Simulation summary

1. orthorhombic As2Sr2Zn in #36: r2SCAN+rVV10 and r2SCAN elastic constant (C44) 25.1 GPa, elastic constant (C55) 38.4 GPa, elastic constant (C66) 39.0 GPa
2. monoclinic B2Na2O10TeYb2 in #14: r²SCAN elastic constant (C11) 180 GPa, elastic constant (C12) 86.2 GPa, elastic constant (C13) 63.8 GPa, elastic constant (C22) 193 GPa, elastic constant (C23) 65.8 GPa, elastic constant (C33) 205 GPa
3. orthorhombic LaRhSb in #62: r²SCAN elastic constant (C11) 134 GPa, elastic constant (C12) 63.5 GPa, elastic constant (C13) 68.4 GPa, elastic constant (C22) 158 GPa, elastic constant (C23) 99.7 GPa, elastic constant (C33) 139 GPa
4. tetragonal B2MgNi2 in #139: r²SCAN elastic constant (C11) 274 GPa, elastic constant (C12) 165 GPa, elastic constant (C13) 133 GPa, elastic constant (C33) 338 GPa, elastic constant (C44) 101 GPa, elastic constant (C66) 138 GPa
5. LaPd5Si2 in Immm: r²SCAN elastic constant (C44) 34.2 GPa, elastic constant (C55) 74.4 GPa, elastic constant (C66) 55.1 GPa
6. monoclinic Ba6Ge2O in #14: r²SCAN elastic constant (C46) 0.6 GPa
7. triclinic FeH10N4O8S2 in #2: r2SCAN+U+rVV10 elastic constant (C11) 107 GPa, elastic constant (C12) 39.1 GPa, elastic constant (C13) 28.2 GPa, elastic constant (C22) 62.4 GPa, elastic constant (C23) 21.0 GPa, elastic constant (C33) 84.0 GPa
8. cubic Be13Er in #226: r²SCAN elastic constant (C11) 313 GPa, elastic constant (C12) 16.3 GPa, elastic constant (C44) 124 GPa